DFT results

We ran DFT-r2SCAN on La₃Cu₂Zn₂As₄ in #164 and found that its R at λ = 450 nm is 39 %, its R at λ = 550 nm is 39 %, its R at λ = 633 nm is 40 % and its R at λ = 650 nm is 40 %.
We ran r2SCAN+rVV10 on La₅GaTe₄ in #87 and found that its R at λ = 450 nm is 22 %, its R at λ = 550 nm is 28 %, its R at λ = 633 nm is 32 % and its R at λ = 650 nm is 33 %.